When Ca3Fe2(SeO3)6 (No. 167) is calculated with r²SCAN+U, the net magnetization per magnetic atom after relaxation of the spin directions is 0.00 Bohr magnetons.